Computed values

Na5As3 [P4/mmm] by r²SCAN -> absolute reflectance anisotropy between polarizations at 555 nm 49 points